{"compound": "2H-copper indium oxide", "space_group": "P6_3/mmc", "system": "In_{Cu}", "method": "HSE06 hybrid DFT", "remark": "further charges may be stable", "trap level Et − Ev (+1/+2) [eV]": 0.34, "trap depth Ec − Et (+1/+2) [eV]": 1.34, "trap level Et − Ev (0/+1) [eV]": 1.16, "trap depth Ec − Et (0/+1) [eV]": 0.52}
{"compound": "Pd3Si0.75P0.25", "space_group": "Pnma", "system": "configurationally random alloy", "method": "r2SCAN meta-GGA", "mean Pd–Si NN distance [Å]": 2.44, "mean Pd–P NN distance [Å]": 2.42}